Computed values

Mg2Rh5ZnB2 in #127 by DFT-r2SCAN => 4d-projected electron count per Rh site in the occupied bands 8.5, Rh 4d-band center vs. E_F (occupied states) -2.67 eV, 3d-projected electron count per Zn site in the occupied bands 9.9, Zn 3d-band center vs. E_F (occupied states) -6.99 eV, 2p-projected electron count per B site in the occupied bands 2.5, B 2p-band center vs. E_F (occupied states) -4.52 eV
Mg2Pt6B in #123 by DFT-r2SCAN => 5d-projected electron count per Pt site in the occupied bands 9.1, Pt 5d-band center vs. E_F (occupied states) -3.26 eV, 2p-projected electron count per B site in the occupied bands 2.6, B 2p-band center vs. E_F (occupied states) -5.94 eV
C5H6O2S3Se in #14 by r2SCAN+rVV10 => 4p-projected electron count per Se site in the occupied bands 4.2, occupied Se 4p band centre relative to the VBM -1.39 eV, 3p-projected electron count per S site in the occupied bands 3.0, occupied S 3p band centre relative to the VBM -4.36 eV
Ti2RuZn in P4/mmm by DFT-r2SCAN => 3d-projected electron count per Ti site in the occupied bands 3.0, Ti 3d-band center vs. E_F (occupied states) -2.06 eV, 4d-projected electron count per Ru site in the occupied bands 7.4, Ru 4d-band center vs. E_F (occupied states) -3.08 eV, 3d-projected electron count per Zn site in the occupied bands 9.9, Zn 3d-band center vs. E_F (occupied states) -7.37 eV
Sc2MgPd4In in #123 by DFT-r2SCAN => 5p-projected electron count per In site in the occupied bands 2.5, In 5p-band center vs. E_F (occupied states) -2.99 eV
LuFe2O4 in #1 by r2SCAN+U => 5d-projected electron count per Lu site in the occupied bands 1.2, occupied Lu 5d band centre relative to the VBM -4.62 eV, 4f-projected electron count per Lu site in the occupied bands 14, occupied Lu 4f band centre relative to the VBM -3.56 eV, 3d-projected electron count per Fe site in the occupied bands 5.9, occupied Fe 3d band centre relative to the VBM -5.29 eV
CaY2Pd4Ga2 in C2/m by DFT-r2SCAN => 4p-projected electron count per Ga site in the occupied bands 2.5, Ga 4p-band center vs. E_F (occupied states) -2.66 eV
Ce2O2S in #164 by DFT-r2SCAN => 5d-projected electron count per Ce site in the occupied bands 1.3, occupied Ce 5d band centre relative to the VBM -5.00 eV, 4f-projected electron count per Ce site in the occupied bands 1.2, occupied Ce 4f band centre relative to the VBM -0.71 eV, 2p-projected electron count per O site in the occupied bands 4.7, occupied O 2p band centre relative to the VBM -4.89 eV
C16H13NO3S2 in P21 by r2SCAN+rVV10 => 2p-projected electron count per N site in the occupied bands 3.8, occupied N 2p band centre relative to the VBM -4.95 eV, 3p-projected electron count per S site in the occupied bands 2.6, occupied S 3p band centre relative to the VBM -4.85 eV
CsK(ClO4)2 in R-3m by DFT-r2SCAN => 2p-projected electron count per O site in the occupied bands 4.7, occupied O 2p band centre relative to the VBM -2.49 eV
Ta5W3 in #65 by DFT-r2SCAN => 5d-projected electron count per Ta site in the occupied bands 4.0, Ta 5d-band center vs. E_F (occupied states) -2.02 eV, 5d-projected electron count per W site in the occupied bands 5.0, W 5d-band center vs. E_F (occupied states) -2.02 eV
NiCuAu2 in #65 by DFT-r2SCAN => 3d-projected electron count per Ni site in the occupied bands 8.9, Ni 3d-band center vs. E_F (occupied states) -1.12 eV, 3d-projected electron count per Cu site in the occupied bands 9.8, Cu 3d-band center vs. E_F (occupied states) -2.46 eV, 5d-projected electron count per Au site in the occupied bands 9.7, Au 5d-band center vs. E_F (occupied states) -4.77 eV